1. Ca₂Ir₃AuGe₄ in P4̄m2: r2SCAN CIE 1976 lightness 79, CIELAB a* 7, b* value 10, CIE 1976 a,b chroma 13
2. MgNi7P2 in I4/mmm: r2SCAN CIE 1976 lightness 81, CIELAB a* 1, b* value 4, CIE 1976 a,b chroma 4
3. LaMgCuAg in F4̄3m: r2SCAN CIE 1976 lightness 80, CIELAB a* 1, b* value 10, CIE 1976 a,b chroma 10
4. Mg₈Ni₄B in Fd3̄m: r2SCAN CIE 1976 lightness 86, CIELAB a* -2, b* value 2, CIE 1976 a,b chroma 3
5. V₂SiC in P6₃/mmc: r2SCAN CIE 1976 lightness 75, CIELAB a* 0.00, b* value 5, CIE 1976 a,b chroma 5
6. Ti3SbS8 in R-3m: r2SCAN+rVV10 CIE 1976 lightness 65, CIELAB a* 0.00, b* value 12, CIE 1976 a,b chroma 12
7. Sr₂Ir₅B₄ in Fmmm: r2SCAN CIE 1976 lightness 76, CIELAB a* -2, b* value 5, CIE 1976 a,b chroma 5
8. Pt8Si in I4/mmm: r2SCAN CIE 1976 lightness 84, CIELAB a* 0.00, b* value 3, CIE 1976 a,b chroma 3